1. TiNi2Sb [P63/mmc, no. 194]: SevenNet-0 (machine-learned potential) volume of the conventional unit cell (8 atoms) 119.6 Å³, volume per atom 14.95 Å³